First-principles data

Q: What does r2SCAN+U give for sodium silver copper oxide (Na2AgCu3O6) (space group C2/m)?
A: The conventional cell volume is 269.5 Å³, the number of formula units Z is 2 and the volume per atom is 11.23 Å³.

Task: estimate the DFT (r2SCAN) result for Ba6PtAgAu intermetallic (space group P-31c).
Answer: volume of the unit cell (18 atoms) 861.7 Å³ and volume per atom 47.87 Å³

Task: estimate the r2SCAN+U result for α-oxovanadium(IV) sulfate.
Answer: unit cell volume (Z = 2) 159.0 Å³

Task: estimate the r2SCAN+rVV10 result for Ge2Bi5 (space group Pmmn).
Answer: unit cell volume 1774 Å³ and number of formula units Z 8

Task: estimate the PET-OMAD-S (machine-learned potential) result for Ca4SeS5 (space group Cm).
Answer: unit-cell volume 440.8 Å³ and number of formula units Z 2

Task: estimate the DFT (r2SCAN) result for RbAu5 intermetallic (space group P6/mmm).
Answer: unit cell volume (Z = 1) 131.9 Å³

Q: What does DFT-PBEsol give for SnGe2SiO8 (space group Immm)?
A: The volume of the unit cell is 233.8 Å³ and the number of atoms in the cell is 24.

Task: estimate the r2SCAN+rVV10 result for thallium niobium selenide (TlNbSe3) (space group P21/c).
Answer: unit-cell volume (Z = 4) 512.2 Å³

Q: What does r2SCAN+rVV10 give for RbSbBr6 (space group F-43m)?
A: The unit-cell volume (Z = 4) is 1168 Å³.

Task: estimate the DFT (LDA) result for dimagnesium silicate (Mg2SiO4) (space group P-3m1).
Answer: unit cell volume 142.1 Å³, number of formula units Z 2 and volume per atom 10.15 Å³

Task: estimate the DFT (r2SCAN) result for Pd3PtAg4 intermetallic (space group Immm).
Answer: cell volume V 257.8 Å³ and number of formula units Z 2

Task: estimate the hybrid DFT (HSE06) result for yttrium niobium oxide (YNb3O6) (space group P-62m).
Answer: unit cell volume (Z = 1) 126.2 Å³ and volume per atom 12.62 Å³